{"formula": "La2Pt4CuGe3", "sg": "P-4m2", "xc": "DFT-r2SCAN", "per-atom electron population of the occupied Cu(3d) states": 9.7, "occupied Cu 3d band centre relative to EF [eV]": -2.70, "per-atom electron population of the occupied Ge(4s) states": 1.4, "occupied Ge 4s band centre relative to EF [eV]": -9.21, "per-atom electron population of the occupied Ge(4p) states": 2.9, "occupied Ge 4p band centre relative to EF [eV]": -3.72}
{"formula": "ScTeCl", "sg": "Pmmn", "xc": "r²SCAN+rVV10", "per-atom electron population of the occupied Sc(3d) states": 1.6, "per-atom electron population of the occupied Te(5s) states": 1.8, "occupied Te 5s band centre relative to the VBM [eV]": -11.07, "per-atom electron population of the occupied Te(5p) states": 4.6, "occupied Te 5p band centre relative to the VBM [eV]": -2.54, "per-atom electron population of the occupied Cl(3p) states": 5.5}
{"formula": "La-Ag-In compound LaAgIn", "sg": "Imm2", "xc": "DFT-r2SCAN", "per-atom electron population of the occupied In(5s) states": 1.2, "occupied In 5s band centre relative to EF [eV]": -5.69, "per-atom electron population of the occupied In(5p) states": 2.4, "occupied In 5p band centre relative to EF [eV]": -1.81}
{"formula": "La-Ir-Ag compound La5Ir2Ag", "sg": "I4/mcm", "xc": "DFT-r2SCAN", "per-atom electron population of the occupied Ag(4d) states": 9.8, "occupied Ag 4d band centre relative to EF [eV]": -4.97}